DFT results

[r²SCAN] Cr2C3N6 (R-3c, rhombohedral): magnetic moment = 0.55 μ_B/atom